r2SCAN with HSE06 band edges gives an O_i center in ordered Mg0.5Zn0.5O (R-3m) (optimal growth conditions for forming the defect) (remark: further charges may be stable) a formation energy (charge 0, Fermi level at VBM) of 3.38 eV, a formation energy (charge -1, Fermi level at VBM) of 7.40 eV and a formation energy (charge -2, Fermi level at VBM) of 11.03 eV.

PBEsol+DMFT at 600 K with a fixed double counting, paramagnetic predicts that Hf4Mo3Mn5 (P-6m2) (double counting: fixed, kelvin: 600) has a theoretical paramagnetic-phase band gap from dynamical mean-field theory of 0.0 eV, a DMFT quasiparticle mass enhancement m*/mb of 1.50, a γ per formula unit (DMFT) of 66.2 mJ/(mol K²), a DMFT long-time local moment along one axis in the paramagnetic state, maximum over sites of 0.70 μB and a maximum root-mean-square z component of the instantaneous local moment in DMFT of 2.16 μB.

Boltzmann equation in r2SCAN gives Sc6MoO12 (R-3) a r2SCAN BTE coherent share of κ_lat at 300 K of 19.16 %, an anisotropy factor κ_lat(max)/κ_lat(min) at T = 300 K from the BTE with the r2SCAN meta-GGA of 1.34, a smallest eigenvalue of the κL tensor at 300 K (r2SCAN-BTE) of 4.32 W/m·K, a mean phonon Γ/ω at 300 K (r2SCAN BTE) of 3.35 % and an average lattice thermal conductivity at 300 K from the Boltzmann transport equation with r2SCAN of 4.80 W/m·K.

DFT-HSE06 predicts that a (11-20)-oriented surface of Ru3Ir (P-6m2) (thickness t = 8.1 Å) has a density of states within about 0.2 eV of the Fermi energy of 0.933 states/eV per atom.

DFT-HSE06 predicts that HfSn(BO3)2 (R-3) has an optical permittivity ε_opt of 3.87, a frequency of the softest optical mode at the Brillouin-zone center of 42 cm-1 and an ω_max(Γ) with LO–TO splitting of 1386 cm-1.

r2SCAN+rVV10 with HSE06 band edges gives the TiH2 (101) [I4/mmm]/MgSiN2 (010) [Pna2_1] interface (remark: this method failed a lab check: a barrier's change between two metals on one substrate) an n-type SBH of 2.72 eV and a p-type SBH of 2.87 eV.

r2SCAN+rVV10 predicts that Rb2PdP2 (Cmcm) (absolute temperature 300 K) has a κ-weighted median phonon group velocity for transport along the most conductive direction of 1.3 km s⁻¹ and a median lifetime of heat-carrying phonons along the direction of highest thermal conductivity of 4.6 ps.

DFT-HSE06 predicts that Si2GeAl (Cm) has a density of states within about 0.2 eV of the Fermi energy of 0.249 states/eV per atom and an average vF of 9.634 10⁵ m/s.

DFT-r2SCAN predicts that Cu4Ga3 (R-3) has a width of the photon-energy range with hyperbolic dispersion of 0.00 eV and a mean interband ε″ (800–2500 nm) of 50.

r2SCAN+rVV10 gives Sr2PoBr2 (P-3m1) a nearest-neighbour bond length d(Sr–Br) of 3.09 Å and a nearest-neighbour bond length d(Sr–Po) of 3.45 Å.

DFT-r2SCAN predicts that CaAg4Au4 (I4/mmm) has a ρλ along the worst axis of 15.7 ×10⁻¹⁶ Ω m².

r2SCAN+rVV10 gives Cd2ZnTe2Se (Cmc2_1) a net spin moment of 0.00 μB per atom.

r2SCAN+rVV10 gives AsTe3 (Cmmm) a mean atoms-in-molecules (AIM) charge on As of -0.04 e and a mean atoms-in-molecules (AIM) charge on Te of 0.01 e.

r2SCAN+U+rVV10 gives NH4Fe(SO4)2·2H2O (P1) an energy above the convex hull of 8 meV per atom and a ρ_calc of 2.43 g cm⁻³.

PBEsol+DMFT predicts that ordered W0.75Mo0.25O2 (Cm) has a highest long-lived on-site d-electron moment in the paramagnetic (PM) phase of 0.053 μB and a largest unscreened (instantaneous) d-shell local moment of 1.587 μB.

r2SCAN+U gives BaTi6O12 (P-1) a saturation magnetization of 0.10 T.